[DFT (r2SCAN)] La3MgC4 in C2/m: formation energy = -0.17 eV atom⁻¹
[DFT-PBEsol] Co5Pt2PdNi2 in P4/mmm: formation energy = 0.03 eV atom⁻¹
[DFT (r2SCAN)] TaZnGaAl in I-4m2: formation energy = -0.17 eV atom⁻¹
[r2SCAN+U] Li4Ni3Ti3Sb2O16 in Cm: formation energy = -2.26 eV atom⁻¹